Simulation summary

| formula | symmetry | functional | result |
|---|---|---|---|
| Cu2LiGe | Fm-3m | DFT (LDA) | cell volume V 187.3 Å³; number of atoms in the cell 16 |
| CsAgTiF6 | P312 | DFT (r2SCAN) | unit cell volume (Z = 1) 185.7 Å³ |
| Ag2La | Imma | r²SCAN+rVV10 | volume of the conventional unit cell 286.1 Å³; number of atoms in the cell 12; volume per atom 23.84 Å³ |
| Gd2H2ICl3 | P3m1 | r²SCAN+rVV10 | unit cell volume 173.8 Å³; number of atoms in the cell 8 |